formula, symmetry, system, method, remark, result
WCrP2, Imm2, -, DFT (r2SCAN), -, calculated energy band gap 0.00 eV
In2Al4PSb5, Cm, "-3.6% biaxial strain in the (001) plane, other dimensions held", hybrid DFT (HSE06), doubtful: two programs disagree under PBEsol, ΔE vs. the undeformed cell 35.24 meV/atom